Computed values

Within r2SCAN meta-GGA, BaNiPdZn (R3m, rhombohedral) (remark: metallic, and in good metals electrons carry most of the heat) is found to have a bulk-to-shear modulus ratio of 2.43, a longitudinal sound velocity vL of 3.62 km s⁻¹, a vt of 1.87 km s⁻¹, an average sound velocity of 2.09 km s⁻¹, a ΘD of 221 K and a theoretical minimum κL of 0.52 W/mK.

Sr2HoSbO6 (P21/c) was studied in r2SCAN meta-GGA, where its bulk-to-shear modulus ratio equals 1.85, its longitudinal sound velocity vL equals 6.22 km s⁻¹, its vt equals 3.49 km s⁻¹, its average sound velocity equals 3.88 km s⁻¹, its ΘD equals 480 K and its theoretical minimum κL equals 1.3 W/mK.